Compound, Functional, Volume of the conventional unit cell [Å³], Number of formula units Z
cubic spinel zinc germanate, rigid-ion Morse (force field), 562.4, 8